Formula  Symmetry  Theory  Result  observed
Ni₆CuZn₂  C2/m  r2SCAN with spin–orbit coupling  magnetocrystalline anisotropy energy per unit volume 0.29 MJ/m³; magnetocrystalline anisotropy (MCA) 0.044 meV per magnetic atom; anisotropy field 3.3 T; magnetic hardness parameter 2.75; theoretical (BH)_max 9 kJ/m³; μ₀M_spin 0.22 T  -
NbFe2Pt3  P4/mmm  r2SCAN with spin–orbit coupling  magnetocrystalline anisotropy energy per unit volume 3.89 MJ/m³; magnetocrystalline anisotropy (MCA) 1.1 meV per magnetic atom  -
FePS  Pmn2₁  r2SCAN with spin–orbit coupling  magnetocrystalline anisotropy energy per unit volume 0.17 MJ/m³; magnetocrystalline anisotropy (MCA) 0.044 meV per magnetic atom  -
Fe₂Pd₆Cu  Fmmm  r2SCAN with spin–orbit coupling  magnetocrystalline anisotropy energy per unit volume 0.050 MJ/m³; μ₀M_spin 0.80 T  -
Co₂FeSi  P4/mmm  r2SCAN with spin–orbit coupling  magnetocrystalline anisotropy energy per unit volume -0.83 MJ/m³; magnetocrystalline anisotropy (MCA) -0.076 meV per magnetic atom; μ₀M_spin 1.55 T  Co2FeSi (L21, Fm-3m): saturation magnetisation 1.508 T
AgMn₂InTe₄  I4̄2m  r2SCAN with spin–orbit coupling  magnetocrystalline anisotropy energy per unit volume -0.12 MJ/m³  -
Hf₅MnFe₄  P4/mmm  r2SCAN with spin–orbit coupling  magnetocrystalline anisotropy energy per unit volume 3.60 MJ/m³; magnetocrystalline anisotropy (MCA) 0.71 meV per magnetic atom  -
Cr₂RhIr  Pmmm  r2SCAN with spin–orbit coupling  magnetocrystalline anisotropy energy per unit volume 5.01 MJ/m³; magnetocrystalline anisotropy (MCA) 0.85 meV per magnetic atom  -
RbMn₃O₆  C2/m  r2SCAN with spin–orbit coupling  magnetocrystalline anisotropy energy per unit volume 0.75 MJ/m³; magnetocrystalline anisotropy (MCA) 0.23 meV per magnetic atom  -
CrRu₃Si₂  P4/mmm  r2SCAN with spin–orbit coupling  magnetocrystalline anisotropy energy per unit volume 0.64 MJ/m³; magnetocrystalline anisotropy (MCA) 0.31 meV per magnetic atom  -
C22H20Mn2N4O12P2  P-1  r2SCAN with spin–orbit coupling  magnetocrystalline anisotropy energy per unit volume 0.017 MJ/m³; magnetocrystalline anisotropy (MCA) 0.035 meV per magnetic atom  -
YFe2GaC  Cmcm  r2SCAN with spin–orbit coupling  magnetocrystalline anisotropy energy per unit volume 0.45 MJ/m³; magnetocrystalline anisotropy (MCA) 0.10 meV per magnetic atom  -